Calculated properties

| formula | space group | theory | unit cell volume [Å³] | number of formula units Z | volume per atom [Å³] |
|---|---|---|---|---|---|
| CaGa4 | I4/mmm | r2SCAN meta-GGA | 198.5 | 2 | 19.85 |